crystal, space group, theory, remark, result
HgCdOSe, Pca21, r2SCAN, -, total magnetic moment 0.00 μB per formula unit
NiFe, R-3m, PBEsol, -, magnetic moment per formula unit 3.23 μB
MnFe3B, Pmmn, r2SCAN, -, total magnetic moment 9.95 μB per formula unit
FePCl8, Pbcm, r2SCAN+U+rVV10, -, magnetic moment per formula unit 0.00 μB
Cu2TaO3, P1, r2SCAN, -, total magnetic moment 0.00 μB per formula unit
YbUO4, R-3m, r2SCAN+rVV10, -, total spin moment 0.00 μB per formula unit
LiSi2As3, Cc, r2SCAN, -, magnetic moment per formula unit 0.00 μB
VFeNiZn3, I4/mmm, PBEsol, doubtful; another spin order may be lower, magnetic moment 2.62 μB/formula unit
Sr5V5O14, P-3m1, PBE+U, another spin order may be lower, magnetic moment 4.99 μB/formula unit
Co3Ge2, R-3m, HSE06, doubtful: it relaxed to a cell whose proportions differ from the given one's by over 8%; other calculations of this phase find no net moment, magnetic moment 5.14 μB per formula unit
rock-salt tin monoarsenide, -, r2SCAN, -, magnetic moment per formula unit 0.00 μB
CsThCuPo3, Cmcm, r2SCAN+rVV10, -, net magnetic moment 0.00 μB/formula unit
LaRh2Sb2, P4/nmm, r2SCAN, -, magnetic moment per formula unit 0.00 μB
hexagonal ferrous telluride, P63/mmc, PBEsol, other calculations of this phase find no net moment, total magnetic moment per formula unit 1.49 μB
Heusler MnFe2Al, Fm-3m, PBEsol, not the ground state, magnetic moment 2.02 μB per formula unit
HfTi2Te, Pnma, r2SCAN, -, magnetic moment 0.02 μB per formula unit
W2FeNiSi2, Cmcm, r2SCAN, -, total magnetic moment 0.00 μB/formula unit
Cs5LaTe8, I-4, r2SCAN+rVV10, -, total spin moment 0.00 μB/formula unit
EuAg4Ga, Cmmm, r2SCAN, the magnetic order is undecided, total magnetic moment 0.00 μB per formula unit
CrFe3, P4/mmm, PBEsol, another spin order may be lower, magnetic moment 5.85 μB/formula unit
Cd11Zn4IrTe16, I-42m, r2SCAN+rVV10, -, total magnetic moment 0.00 μB/formula unit
Be2SiC2, P-4m2, r2SCAN, -, total magnetic moment 0.00 μB per formula unit
Sr4Cu3MnO9, Pm-3n, r2SCAN, -, total spin moment per formula unit 0.00 μB
Ta5MoTe4, Cmmm, LDA, -, magnetic moment 0.00 μB/formula unit